Simulation summary

1. InAlSb2 (P3m1): GGA-PBE cell volume 132.8 Å³, number of atoms in the cell 4
2. Rh$_{4}$Mn$_{2}$Se$_{3}$S$_{5}$ (Cm, monoclinic): r²SCAN cell volume (28 atoms) 530.3 Å³
3. NbTa$_{3}$C$_{3}$Si (Immm, orthorhombic): PET-OMAD-S (machine-learned potential) cell volume (Z = 2) 198.2 Å³
4. WSr$_{2}$O$_{4}$S (P$\bar{1}$, triclinic): r²SCAN cell volume (Z = 10) 1452 Å³, volume per atom 18.15 Å³
5. NiCoSi$_{4}$ (R$\bar{3}$m, rhombohedral): PET-OMat-S (machine-learned potential) cell volume (hexagonal axes) 233.2 Å³, number of atoms in the cell 18
6. MnLi$_{2}$Cl$_{4}$ (I4/mmm, tetragonal): r²SCAN+U+rVV10 cell volume (14 atoms) 268.4 Å³, volume per atom 19.17 Å³
7. AlAgCd$_{2}$ (F$\bar{4}$3m, cubic): rev-vdW-DF2 cell volume 320.6 Å³, number of formula units Z 4, volume per atom 20.04 Å³
8. AgAc$_{2}$CaAs$_{3}$ (R3m, rhombohedral): r²SCAN+rVV10 cell volume (hexagonal axes, Z = 3) 612.6 Å³
9. cobalt(II) fluoride (CoF$_{2}$) (P$\bar{3}$1m, trigonal): r²SCAN+U+rVV10 cell volume (Z = 3) 101.5 Å³
10. copper(II) sulfide (CuS) (C2/m, monoclinic): MACE-MPA-0 (machine-learned potential) cell volume 130.2 Å³, number of formula units Z 4
11. MnFeSn (Pnma): r²SCAN cell volume 192.8 Å³, number of formula units Z 4, volume per atom 16.07 Å³
12. ZnAuPd$_{6}$ (C2/m, monoclinic): r²SCAN cell volume (Z = 2) 240.6 Å³
13. Al$_{2}$Ga$_{2}$ZnMgTe$_{2}$Se$_{6}$ (P$\bar{3}$m1, trigonal): r²SCAN+rVV10 cell volume 355.7 Å³, number of atoms in the cell 14
14. Hf4BN3 (Pm-3m): SevenNet-0 (machine-learned potential) cell volume 97.90 Å³, number of formula units Z 1
15. zirconium tetrachloride (ZrCl$_{4}$) (P2/c, monoclinic): PBE+D3(BJ) cell volume 276.3 Å³, number of formula units Z 2
16. Ga$_{3}$PtLa (I4mm, tetragonal): vdW-DF2 cell volume 225.8 Å³, number of atoms in the cell 10